Calculated properties

Crystal & Symmetry & Theory & γ$_s$ [J m⁻²] & Work function [eV] \\
\hline
SrThPt$_4$ & #216 & r2SCAN, for its lowest face & 1.00 & 2.88 \\